Calculated properties

Formula, Symmetry, Case, Functional, Remark, Result
Re4Al11, P-1, -, r2SCAN meta-GGA, -, average volume per atom 15.1 Å3/atom
Pd-Ni compound Pd3Ni7, P-6m2, -, DFT (PBEsol), -, density of states within about 0.4 eV of the Fermi energy 1.622 states/eV per atom; DOS spin polarization near E_F -59.31 %; Voigt–Reuss–Hill shear modulus 69.01 GPa; Hill Young's modulus E_H 187.0 GPa; elastic modulus C11 331.0 GPa; elastic modulus C12 172.7 GPa
Ti2Au2AlIn, P-4m2, -, DFT-LDA, doubtful, directionally averaged hole effective mass (harmonic mean) 0.997 mₑ
KZnCrO4F, Pna21, -, HSE06 hybrid DFT, -, theoretical energy gap 3.76 eV
SrBeSbH, P3m1, -, DFT (PBEsol), -, min. optical phonon freq. at Γ (imag. as negative) 126.0 1/cm
CsBeI3 (cesium beryllium iodide), C2/m, -, r2SCAN+rVV10, -, bulk modulus divided by modulus of rigidity 1.90; longitudinal wave velocity 2.17 km/s; v_t 1.21 km/s; Debye-averaged speed of sound 1.34 km/s; Debye characteristic temperature 117 K; minimum phonon thermal conductivity 0.22 W/m·K
CeCuGe (cerium copper germanide), P63/mmc, -0.8% equibiaxial strain in (0001), DFT (PBEsol), -, min. optical phonon freq. at Γ (imag. as negative) 58.83 1/cm
K2Hg(BrO3)2(NO3)2, Pnnm, -, r2SCAN meta-GGA, -, energy spacing of the two uppermost valence bands 0.00 eV